First-principles data

compound & space group & functional & result \\
\hline
TiNi4S4 & I-42m & HSE12 & cell volume 278.0 Å³; number of formula units Z 2 \\
Mo₂W₃ & C2/m, monoclinic & EAM (force field) & cell volume 158.7 Å³; number of formula units Z 2 \\
MgBr2 & P-3m1 & HSE06+D3 & cell volume (Z = 1) 76.56 Å³ \\
1T-hafnium diselenide & P3̄m1, trigonal & rVV10 & cell volume 77.35 Å³; number of atoms in the cell 3; volume per atom 25.78 Å³ \\
YBiAl2S6 & Pmn21 & r²SCAN & cell volume 408.4 Å³; number of formula units Z 2 \\
Nb₄Ag₃S₈ & P6₃mc, hexagonal & r²SCAN & cell volume 578.1 Å³; number of atoms in the cell 30 \\
BiNa₂Cs & R3̄m, rhombohedral & GGA-PBEsol & cell volume (hexagonal axes, Z = 3) 468.9 Å³; volume per atom 39.07 Å³ \\
AlYN₂ & P4/mmm, tetragonal & GGA-PBEsol & cell volume 47.70 Å³; number of formula units Z 1; volume per atom 11.92 Å³ \\
Sn₂WNbS₈ & Cm, monoclinic & PBE+D3(BJ) & cell volume 490.6 Å³; number of formula units Z 2 \\
CuLuBaTe₂S & Cmcm, orthorhombic & r²SCAN & cell volume (24 atoms) 658.1 Å³ \\
Ru₃UC & Pm3̄m, cubic & GGA-PBEsol & cell volume 69.25 Å³; number of formula units Z 1 \\
V7Ir & I4/mmm & PET-OMat-S (machine-learned potential) & cell volume 215.1 Å³; number of formula units Z 2 \\
BiLi₄Rb₂Sb & Pmm2, orthorhombic & r²SCAN+rVV10 & cell volume (Z = 1) 238.7 Å³ \\
ordered In₀.₅Al₀.₅S & P1̄, triclinic & GGA-PBEsol & cell volume (8 atoms) 185.8 Å³ \\
ordered NaIn₀.₅Ga₀.₅Te₂ & Pmm2, orthorhombic & SevenNet-l3i5 (machine-learned potential) & cell volume (8 atoms) 302.5 Å³ \\
BSi₂As & I4̄2d, tetragonal & GGA-PBEsol & cell volume 258.5 Å³; number of atoms in the cell 16; volume per atom 16.15 Å³ \\
ReTa₃S₆Se₂ & Imm2, orthorhombic & r²SCAN+D3(BJ) & cell volume (24 atoms) 469.2 Å³ \\
SnGe₆SeTe₆ & Cm, monoclinic & PET-OMAD-S (machine-learned potential) & cell volume (28 atoms) 733.6 Å³ \\
kesterite CZTSe & I4̄, tetragonal & GGA-PBEsol & cell volume 362.1 Å³; number of atoms in the cell 16 \\
minrecordite CaZnC₂O₆ & - & r²SCAN & cell volume (hexagonal axes, Z = 3) 321.0 Å³; volume per atom 10.70 Å³ \\
TcSi₁₅N₃₂ & R3̄, rhombohedral & PBE0 & cell volume (hexagonal axes, Z = 3) 1061 Å³; volume per atom 7.370 Å³ \\
FeK₂Se₂ & Ibam, orthorhombic & r²SCAN & cell volume 579.6 Å³; number of formula units Z 4 \\
Mg₂CaTe₃ & Immm, orthorhombic & MACE-MPA-0 (machine-learned potential) & cell volume 345.4 Å³; number of atoms in the cell 12 \\
CoPtIrAl3 & P4mm & PET-OMat-S (machine-learned potential) & cell volume (Z = 1) 80.33 Å³ \\